Simulation summary

compound, symmetry, case, theory, average surface stress (fxx + fyy)/2 (positive in tension) [N/m]
GaGeSb, "P-3m1, no. 164", "(0001) surface plane, outermost layer Ga, subsurface Sb", r2SCAN+rVV10, 0.3